Calculated properties

compound  space group  case  method  remark  result
Na₂DyHoTe₄  P2/m  -  HSE06  4f levels left out  calculated least direct gap 1.78 eV; calculated band gap with spin-orbit coupling 1.47 eV; calculated least direct gap with spin-orbit coupling 1.47 eV
AuInSn  Cm  Cd substituting for In (site 2 of 4), 1 in 12  r²SCAN  -  density of states within about 0.4 eV of the Fermi level 0.352 states/eV per atom
KSi₂P₃  C2/c  Ge-on-P substitution, on the 8f position with (x, y, z) = (0.13, 0.19, 0.32)  HSE06  -  transition level above valence band (+1/0) 0.36 eV; transition level below conduction band (+1/0) 1.33 eV; transition level above valence band (0/-1) 0.93 eV; transition level below conduction band (0/-1) 0.75 eV
KYS₂  R3̄m  holes in the valence band  r²SCAN+SOC  -  highest power factor over relaxation time (300 K) 9.0 ×10¹⁰ W/(m K² s); highest power factor over relaxation time (600 K) 23 ×10¹⁰ W/(m K² s); highest power factor over relaxation time (900 K) 44 ×10¹⁰ W/(m K² s)